{"formula": "tetragonal Li2IrMg", "sg": "P4/mmm, no. 123", "xc": "PBEsol", "volume of the conventional unit cell (Z = 1) [Å³]": 58.73}